First-principles data

[DFT-HSE06] C16H8F4N2 [C2/c]: calculated E_gap = 4.13 eV
[DFT-r2SCAN] Ti3SnO [Cmcm]: bulk modulus K = 146 GPa
[r2SCAN+rVV10 shifted to the HSE06 gap] Sr2UP3 [C2/m]: calculated energy difference ΔE (absorption onset minus band gap) = 0.09 eV, energy at which direct absorption first reaches 10 per micrometre = 1.84 eV, coefficient of direct absorption for 589 nm light = 33 per μm, η_max of an ideal 0.5 μm thick solar cell (direct transitions only) = 28.4 %
[DFT-r2SCAN] Sc4RhAg2In [R-3m]: unscreened free-electron (Drude) plasma energy = 4.04 eV, smallest principal value of unscreened ħω_p = 3.52 eV, position of the lowest plasmon resonance = 12.05 eV, plasmonic quality factor −ε_1/ε_2 at 633 nm = 0.04, absorptance averaged over the solar spectrum in the opaque limit = 44 %, visible light transmittance of a 10 nm film = 38 %
[PET-OMat-S (machine-learned potential)] BaLaTi2N5 [P4/mmm], +1.5% uniaxial strain along [001], other dimensions held: ΔE vs. the undeformed cell = 2.116 meV atom⁻¹, axial stress under uniaxial loading (tensile positive) = 3.060 GPa
[DFT-r2SCAN] Sr2MnHfS5 [Cmc2_1]: effective electron mass in the a direction = 0.24 mₑ, c-axis electron effective mass = 1.1 mₑ, electron effective mass along the b axis = 4.5 mₑ
[DFT-HSE06] Mg3TeO6 [R-3], antisite Mg on the Te sublattice, site 3a at 0 0 0: (3−/4−) charge transition level above the VBM = 3.78 eV, (3−/4−) charge transition level below the CBM = 1.32 eV
[DFT-r2SCAN] Pb on Ga2AsSb(001): interfacial energy σ = 0.51 J m-2
[r2SCAN+U] NaBiNiO4 [Imma]: net magnetic moment μ = 0.00 Bohr magnetons per atom
[SevenNet-0 (machine-learned potential)] Cd5CrNi2O8 [P4/mmm]: elastic stiffness c44 = 41.83 GPa, ν_H = 0.367, longitudinal sound velocity v_l (polycrystalline) = 5.292 km s⁻¹, polycrystalline transverse sound velocity = 2.422 km s⁻¹, Debye temperature (elastic) = 350.7 K
[DFT-HSE06] InAlPSb [Pmm2]: lowest ω_opt(Γ) (< 0 if imaginary) = 37.69 cm^-1
[optPBE-vdW] InGa3Te2S2 [P3m1]: lowest ω_opt(Γ) (< 0 if imaginary) = 18.94 cm^-1
[DFT-r2SCAN] AgAsF6 [R-3]: C11 = 27.2 GPa, C12 = 8.8 GPa, C13 = 12.4 GPa, C33 = 27.4 GPa, C44 = 12.0 GPa, C14 = -5.6 GPa
[r2SCAN+rVV10 with HSE06 band edges] Cu2MoSe4 [P-42m], Mo vacancy: 0–0 transition energy for hole capture starting from charge state -1 = 0.94 eV, lattice reorganization energy λ (h⁺ capture, initial q = -1) = 0.04 eV, emission peak energy for radiative hole capture in charge state -1 = 0.90 eV, emission FWHM at room temperature for hole capture in charge state -1 = 0.11 eV
[r2SCAN+rVV10] Tl2Cd3Br8 [C2/m]: 6s orbital population per Tl atom (occupied states) = 2.0, Tl 6s-band center vs. VBM (occupied states) = -3.34 eV, 6p orbital population per Tl atom (occupied states) = 0.8, 4d orbital population per Cd atom (occupied states) = 10, Cd 4d-band center vs. VBM (occupied states) = -7.43 eV, 4p orbital population per Br atom (occupied states) = 5.6
[HISS] Au2SnBi [Pmmn], (001) surface plane, 7.8 Å film: near-Fermi-level density of states (DOS, window half-width ≈ 0.2 eV) = 0.271 states/eV per atom
[MS2] HfZr2TiO8 [C222], +3% biaxial strain in the (010) plane, other dimensions held: calculated E_g^dir = 3.100 eV
[DFT-r2SCAN] Li7NpSe6 [R3]: m_e* (DOS) = 5.8 mₑ, effective conduction band density of states (300 K) = 3.5e+20 per cm³, energy difference from the first conduction band to the next with the same spin = 0.04 eV, hole effective mass m_p* = 2.8 mₑ, density of states effective mass of holes = 3.7 mₑ, effective DOS N_v (T = 300 K) = 1.8e+20 per cm³
[DFT-r2SCAN] Pb3SO4I2 [Amm2]: lowest ω_opt(Γ) (< 0 if imaginary) = -157.2 cm^-1, average electronic part of the relative permittivity = 6.285, n_∞ (orientational average) = 2.507
[r2SCAN+rVV10] Zn(H2PO4)2·2H2O [P2_1/c]: CBM effective mass = 0.49 mₑ
[r2SCAN with HSE06 band edges] Mg3HgO4 [Cmmm], Hg-site La (remark: further charges may be stable): (+/0) charge transition level below the CBM = 0.01 eV
[DFT-PBE] Li2EuGeS4 [I-42m]: m_spin(Eu) = 6.80 Bohr magnetons
[DFT-r2SCAN] Ti6CoPt [I4/mmm], -2% biaxial strain in the (001) plane: ΔE vs. the undeformed cell = 7.418 meV atom⁻¹, mean in-plane stress σ_∥ (positive = tensile) = -3.585 GPa
[r2SCAN+U] MgFeScO4 [Imma]: shortest Fe–O bond length = 1.91 Å, shortest Mg–O bond length = 2.09 Å, shortest Sc–O bond length = 2.09 Å